Computed values

gamma-PdCl₂ | rev-vdW-DF2 | magnetic moment 0.00 μB/formula unit
Hf₅TaVC₃ [P3m1] | vdW-DF2 (remark: another spin order may be lower) | magnetic moment 0.93 μB/formula unit
Rb₃RhO₄ [I4/mmm] | revTPSS (remark: other calculations of this phase find no net moment) | magnetic moment 2.00 μB/formula unit
švenekite (CaH₄As₂O₈) | DFT-r2SCAN | magnetic moment 0.00 μB/formula unit
ZrSnF₆ [P2/c] | r2SCAN+rVV10 | magnetic moment 0.00 μB/formula unit
Th₂CPo [R-3m] | r2SCAN+rVV10 | magnetic moment 0.00 μB/formula unit
Ca3EuBi2Sb4 [Cm] | DFT-r2SCAN (remark: another spin order may be lower) | magnetic moment 6.70 μB/formula unit
cubic Na₂MoO₄ | DFT-PBE | magnetic moment 0.00 μB/formula unit
La3Pd3Bi4 [I-43d] | r2SCAN+rVV10 | magnetic moment 0.00 μB/formula unit
CsKI₂Cl₂ [I4mm] | r2SCAN+rVV10 | magnetic moment 0.00 μB/formula unit
Ti2TcO6 [Pbcn] | DFT-r2SCAN | magnetic moment 0.00 μB/formula unit
MgZn₂BeTe₄ [I-4] | DFT-r2SCAN | magnetic moment 0.00 μB/formula unit
La₂Ag₂Ti₂GeO₁₀ [I4/mmm] | DFT-r2SCAN | magnetic moment 0.00 μB/formula unit
Mg₁₇HgSi₉ [P31m] | DFT-r2SCAN | magnetic moment 0.00 μB/formula unit
CuSn2P2 [R-3m] | DFT-PBE | magnetic moment 0.00 μB/formula unit
LiAu2As [Cmme] | DFT-r2SCAN | magnetic moment 0.00 μB/formula unit
Sc₆SeS₃ [P2₁/m] | DFT-r2SCAN (remark: the magnetic order is undecided) | magnetic moment 0.66 μB/formula unit
Cu4ZrTe4 [I-42m] | r2SCAN+rVV10 | magnetic moment 0.00 μB/formula unit
GaGeS₃ [P-31m] | r2SCAN+rVV10 | magnetic moment 0.00 μB/formula unit
Mn3As2 [Ibam] | r2SCAN+rVV10 | magnetic moment 0.00 μB/formula unit
YPd₂Ga [Pnma] | DFT-PBE | magnetic moment 0.00 μB/formula unit
Pt10CuNi [Imm2] | optPBE-vdW | magnetic moment 0.00 μB/formula unit
1T-CrTe₂ | BLYP | magnetic moment 2.48 μB/formula unit
V₄MnIr₅ [P4/mmm] | DFT-PBEsol (remark: another spin order may be lower) | magnetic moment 0.91 μB/formula unit